Computed values

compound & symmetry & theory & electronic heat capacity coefficient γ [mJ/(mol K²)] \\
\hline
GaMn2C & C2/m & PBEsol+DMFT & 46.68 \\